Computed values

Task: estimate the r2SCAN+rVV10 result for C₁₄H₆BiClN₂O₄ [P1̄, triclinic].
Answer: mean Bader effective charge Q_B of Bi 1.97 e, mean Bader effective charge Q_B of C 0.40 e, mean Bader effective charge Q_B of O -1.25 e, mean Bader effective charge Q_B of N -1.36 e, mean Bader effective charge Q_B of H 0.12 e and mean Bader effective charge Q_B of Cl -0.61 e

Q: What does r2SCAN give for Hf₂Pd₉Sb [P4/mmm, tetragonal]?
A: The mean Bader effective charge Q_B of Hf is 1.85 e, the mean Bader effective charge Q_B of Pd is -0.47 e and the mean Bader effective charge Q_B of Sb is 0.51 e.

Task: estimate the r2SCAN result for Co₃Ga [Pmmn, orthorhombic].
Answer: mean Bader effective charge Q_B of Co -0.06 e and mean Bader effective charge Q_B of Ga 0.17 e

Q: What does r2SCAN give for Mg₆Rh₂Au [P3̄m1, trigonal]?
A: The mean Bader effective charge Q_B of Mg is 1.50 e, the mean Bader effective charge Q_B of Rh is -3.42 e and the mean Bader effective charge Q_B of Au is -2.14 e.

Task: estimate the r2SCAN result for CrRuAs2 [Pmn21].
Answer: mean Bader effective charge Q_B of Cr 0.96 e, mean Bader effective charge Q_B of Ru -0.05 e and mean Bader effective charge Q_B of As -0.46 e

Q: What does r2SCAN+U give for MgW₄O₁₂ [P1, triclinic]?
A: The mean Bader effective charge Q_B of Mg is 1.79 e, the mean Bader effective charge Q_B of W is 3.10 e and the mean Bader effective charge Q_B of O is -1.18 e.

Task: estimate the r2SCAN result for Zr₂NiPdAu₂In₂ [P4̄m2, tetragonal].
Answer: mean Bader effective charge Q_B of Zr 1.67 e, mean Bader effective charge Q_B of Ni -0.69 e, mean Bader effective charge Q_B of Pd -0.92 e, mean Bader effective charge Q_B of Au -1.22 e and mean Bader effective charge Q_B of In 0.36 e

Q: What does r2SCAN give for Y₃ZnAl₃Si₂ [P6̄2m, hexagonal]?
A: The mean Bader effective charge Q_B of Y is 1.53 e, the mean Bader effective charge Q_B of Zn is -1.41 e, the mean Bader effective charge Q_B of Al is 0.48 e and the mean Bader effective charge Q_B of Si is -2.31 e.